| formula | space group | case | functional | result |
|---|---|---|---|---|
| monoclinic lithium stannate | - | neutral O-site vacancy | HSE06 | ΔM_tot per vacancy 0.00 μ_B |
| MgAg2In2 | P-3m1 | - | r2SCAN | CIELAB lightness L* 87; colour parameter a* -3; b* value -3; chroma C* 4 |
| Ca1 Ge1 O8 P2 | C2/c, No. 15 | - | r2SCAN | averaged Ca self-IFC 93 N/m; averaged Ge self-IFC 458 N/m; averaged P self-IFC 1033 N/m; averaged O self-IFC 370 N/m |
| Ca3 Ga2 N4 | C2/c, No. 15 | Li on the Ca site, 4e Wyckoff site, (x, y, z) = (0, 0.1, 0.25) | HSE06 | (1-/0) thermodynamic transition level above the valence band edge 0.03 eV; (1-/0) thermodynamic transition level below the conduction band edge 3.15 eV |
| LaIrSi | P213 | - | r2SCAN | average partial charge on lanthanum by Bader partitioning 1.57 e; average partial charge on iridium by Bader partitioning -2.41 e; average partial charge on silicon by Bader partitioning 0.83 e |
| Se2 Te1 | P21/c, No. 14 | - | r2SCAN+rVV10 | calculated electronic band gap 0.9 eV |
| Am1 C2 F1 O6 Ra1 | R-3m, No. 166 | - | r2SCAN | E above hull 0.0 meV/atom; E_coh 5.89 eV/atom; density 6.99 g/cm3; ΔEf with SOC -2.548 eV/atom |
| As8 Au3 Nd10 O10 | I4/m, No. 87 | (001) surface, Nd-terminated, with Au3As8 beneath | r2SCAN | work function 3.4 eV |